| crystal | symmetry | functional | result |
|---|---|---|---|
| rhombohedral InGa₄Sb₅ | R3m, No. 160 | r2SCAN | cell volume V (hexagonal axes, 30 atoms) 902.7 Å³; volume per atom 30.09 Å³ |
| tetragonal Zr₂AuGe₂ | P4/mbm, No. 127 | PBEsol | cell volume V (Z = 2) 179.8 Å³ |